First-principles data

MgAl2Se4 on In2Se3-tet
functional: HSE06 with r2SCAN's spin-orbit shift
calculated lower sheet's gap: 1.50 eV
calculated upper sheet's gap: 2.10 eV

SrFI on WSTe
functional: HSE06 with r2SCAN's spin-orbit shift
calculated lower sheet's gap: 1.65 eV
calculated upper sheet's gap: 5.42 eV

ZrNI/WSi2N4 van der Waals heterostructure
functional: HSE06 with r2SCAN's spin-orbit shift
calculated lower sheet's gap: 2.73 eV
calculated upper sheet's gap: 1.17 eV

GeH on MgAl2Se4
functional: HSE06 with r2SCAN's spin-orbit shift
calculated lower sheet's gap: 2.10 eV
calculated upper sheet's gap: 1.95 eV

InSe/CdPSe3 van der Waals heterostructure
functional: HSE06 with r2SCAN's spin-orbit shift
calculated lower sheet's gap: 2.37 eV
calculated upper sheet's gap: 2.39 eV

HgI2 on MoS2
functional: HSE06 with r2SCAN's spin-orbit shift
calculated lower sheet's gap: 2.074 eV
calculated upper sheet's gap: 2.560 eV

GaTe/ZrS3 van der Waals heterostructure
functional: HSE06 with r2SCAN's spin-orbit shift
calculated lower sheet's gap: 2.01 eV
calculated upper sheet's gap: 2.11 eV

TiNBr/MoS2 van der Waals heterostructure
functional: HSE06 with r2SCAN's spin-orbit shift
calculated lower sheet's gap: 2.07 eV
calculated upper sheet's gap: 1.60 eV